Computed values

[DFT (r2SCAN)] ZrFe2Zn20 in Fd-3m, (111) surface, ending in Zr over 3 Zn and, on the other side, ending in 3 Zn over 3 Zn and 6 Zn: average surface formation energy = 1.33 J/m^2, average tensile surface stress (τ_11 + τ_22)/2 = 1.2 N/m
[DFT (r2SCAN)] Sr2Pt(OH)8 in P21/c: mean Bader charge on strontium atoms = 1.67 e, mean Bader charge on platinum atoms = 1.64 e, mean Bader charge on oxygen atoms = -1.21 e, mean Bader charge on hydrogen atoms = 0.58 e